Compound	Space group	Method	net spin moment [μB per atom]
Bi2Mg2Na	P-3m1	r2SCAN+rVV10	0.00
Sr2Bi2Se5	P-3m1	HSE06+D3	0.00
Nb4Ta3Ti4	C2/m	r2SCAN	0.00
Ga3Mn2	P-3m1	r2SCAN	1.32
chromium monosilicide (CrSi)	Pm-3m	revTPSS	0.85
Ir4La3Sn4	I-43m	r2SCAN	0.09
HfTi6Nb	Amm2	r2SCAN	0.00
InTi4Se8	R-3m	r2SCAN+rVV10	0.00
K4PaSe8U3	R-3m	r2SCAN+rVV10	0.69
N2Ti5	C2/c	r2SCAN	0.00
Hg2U	P6/mmm	r2SCAN	1.12
TaCoRhZn	F-43m	r2SCAN	0.00